BaCa2(CO3)2F2 (Cmcm) | r²SCAN | magnetic moment: 0.00 μB per formula unit
zirconium monobromide (P-3m1) | r2SCAN+rVV10 (remark: the magnetic order is undecided) | magnetic moment: 0.15 μB/formula unit
zinc-blende ZnPo | HSE06+D3 | total magnetic moment per formula unit: 0.00 μB
Nb2SiC (P63/mmc) | r²SCAN | net moment per formula unit: 0.00 μB
copper(II) stannate (R32) | vdW-DF-cx (remark: doubtful: the run may have ended in a false, metastable or unconverged electronic or spin state) | magnetic moment: 0.00 μB/formula unit
MnGe4Se5 (I4) | HISS (remark: not the ground state) | total spin moment: 5.0 μB/formula unit
ThBiSb (I4/mmm) | r2SCAN+rVV10 | net magnetic moment: 0.00 μB/formula unit
PbMnF6 (R-3) | DD-RSH-CAM (remark: other calculations of this phase find no net moment) | total spin moment per formula unit: 3.00 μB
Sr2Fe2Bi2N (C2/m) | GGA-PBEsol (remark: not the ground state) | total magnetization: 1.05 μB per formula unit
Sr-122 (I4/mmm) | GGA-PBEsol | total spin moment per formula unit: 0.00 μB
CoSnSi (F-43m) | r²SCAN | magnetic moment: 0.00 μB/formula unit
Ca9Bi3N2 (P-3m1) | r²SCAN | total magnetic moment per formula unit: 0.00 μB
NaZnBi (Pnma) | r2SCAN+rVV10 | magnetic moment per formula unit: 0.00 μB
BaAl4 (Imma) | r²SCAN | magnetic moment per formula unit: 0.00 μB
Li2CoSi3 (P63/mmc) | r²SCAN | total magnetic moment per formula unit: 0.00 μB
MnZrN2 (P2/c) | r²SCAN | net moment: 0.00 μB/formula unit
Mn3Cr5Fe3Si5 (R3m) | DFT-LDA (remark: doubtful; another spin order may be lower) | total magnetic moment per formula unit: 1.52 μB
TlFe4S5 (C2/m) | r²SCAN | total spin moment: 0.00 μB/formula unit
Cs2AcIO6 (Fm-3m) | HSE | magnetic moment: 0.00 μB per formula unit
Ba2CoSbO6 (P4mm) | HSE | total magnetic moment per formula unit: 0.00 μB
CrMnO2F2 (Cmmm) | HSEsol (remark: another spin order may be lower) | magnetic moment per formula unit: 7.00 μB
CdIr2Se4 (C2/m) | r²SCAN | magnetic moment: 0.00 μB/formula unit
Nb3V2O6 (R3) | r2SCAN+U | total magnetization: 0.00 μB per formula unit
NiPdS2 (Pmmm) | GGA-PBE | magnetic moment: 0.00 μB per formula unit